Calculated properties

Within PBEsol + SOC, Ni2HfSi2 (I4/mmm) is found to have a resistivity at 300 K (a) of 15 μΩ cm and a resistivity at 300 K (c) of 8.6 μΩ cm.

Within r²SCAN, TiTaB2 (Amm2) is found to have a resistivity at 300 K (a) of 6.6 μΩ cm, a resistivity at 300 K (b) of 19 μΩ cm and a resistivity at 300 K (c) of 20 μΩ cm.

Within r²SCAN, PtMgNd (P-62m) is found to have a resistivity at 300 K (a) of 85 μΩ cm and a resistivity at 300 K (c) of 39 μΩ cm.

Within PBEsol + SOC, AgPtPd2 (Cmmm) is found to have a resistivity at 300 K (a) of 10 μΩ cm, a resistivity at 300 K (b) of 12 μΩ cm and a resistivity at 300 K (c) of 7.9 μΩ cm.